[r2SCAN] Ca3Ga2Si3O12 (space group Ia-3d), at 300 K: isotopically pure lattice thermal conductivity = 8.0 W/(m K), isochoric heat capacity = 2.65 MJ/(m³ K), heat capacity weighted anharmonic linewidth percent of frequency = 1.1, cubic forces at classical thermal displacements percent of harmonic = 13